Simulation summary

## CaC2-type LuC2 in I4/mmm
r²SCAN results
intensity reflection coefficient at 450 nm: 80 %
intensity reflection coefficient at 550 nm: 93 %
intensity reflection coefficient at 633 nm: 95 %
intensity reflection coefficient at 650 nm: 95 %